* intermetallic Ag2ZnAl (Cm): DFT-r2SCAN unscreened plasma energy of free electrons 7.60 eV, least unscreened plasma energy over polarisations 7.43 eV, lowest plasmon 11.20 eV, plasmonic quality −ε1/ε2 at 633 nm 0.41, sunlight absorbed by an opaque piece 27 %, daylight through a 10 nm film 18 %
* BaMg6Al2 (P4/mmm): DFT-r2SCAN elastic constant (C11) 84.2 GPa, elastic constant (C12) 5.4 GPa, elastic constant (C13) 32.1 GPa, elastic constant (C33) 44.7 GPa, elastic constant (C44) 40.2 GPa, elastic constant (C66) 23.8 GPa
* cubic ZrO2 (110) covered by tetragonal V8N (100): r2SCAN+rVV10 with HSE06 band edges (remark: this method failed a lab check: a barrier's change between two metals on one substrate) electron barrier 0.992 eV, hole barrier 4.00 eV
* PtNi2Si4 (R-3m): DFT-HSE06 density of states within about 0.2 eV of the Fermi level 0.213 states/eV per atom